Q: What does r2SCAN+rVV10 give for the InGaSb2(100) [zincblende (110)]/GeF2(011) interface?
A: The W_sep is 0.23 J/m2, the shortest interatomic distance across the interface is 2.38 angstrom and the potential step due to the interface dipole is -0.04 eV.